crystal	space group	functional	absorption cross section per unit volume of a small sphere in water from 400 to 700 nm [μm²/μm³]	absorption cross section per unit volume of a small sphere in water from 700 to 1350 nm [μm²/μm³]
orthorhombic NiRuIr	Imm2, orthorhombic	r²SCAN	6.7	1.8